According to r2SCAN, Ga₄Pt₂Sc (#166) has a volume of the conventional unit cell (hexagonal axes, Z = 3) of 348.0 Å³.
At the r2SCAN level, rock-salt InN (#225) shows a volume of the conventional unit cell of 101.3 Å³, a number of formula units Z of 4 and a volume per atom of 12.67 Å³.